First-principles data

r2SCAN+rVV10 run on orthorhombic MoPdRb2S4 in Fddd finished: E(VB) − E(VB−1) = 0.24 eV
r2SCAN+rVV10 run on RbPSe6 in Pca21 finished: E(VB) − E(VB−1) = 0.00 eV
r²SCAN run on Cu6GeMoS8 in F-43m finished: E(VB) − E(VB−1) = 0.00 eV
r2SCAN+rVV10 run on tetragonal Cl2Cs2F2Pb in I4/mmm finished: E(VB) − E(VB−1) = 1.37 eV
r²SCAN run on monoclinic C2O12P2Sn4 in P21/c finished: E(VB) − E(VB−1) = 0.00 eV
r²SCAN run on trigonal LiO6TeV in P-31c finished: E(VB) − E(VB−1) = 0.00 eV
r²SCAN run on rhombohedral F6MgNa2Pb in R3 finished: E(VB) − E(VB−1) = 1.56 eV
r2SCAN+rVV10 run on Rb2Hg3Te2 in C2/m finished: E(VB) − E(VB−1) = 0.11 eV
r²SCAN run on orthorhombic BiGeLaO5 in Pbca finished: E(VB) − E(VB−1) = 0.00 eV
r2SCAN+rVV10 run on monoclinic CCl2O2 in C2/m finished: E(VB) − E(VB−1) = 0.03 eV
r2SCAN+rVV10 run on orthorhombic ordered TlBr0.8Cl0.2 in Immm finished: E(VB) − E(VB−1) = 0.15 eV
r²SCAN run on tetragonal Cs2F4Hg in I4/mmm finished: E(VB) − E(VB−1) = 0.09 eV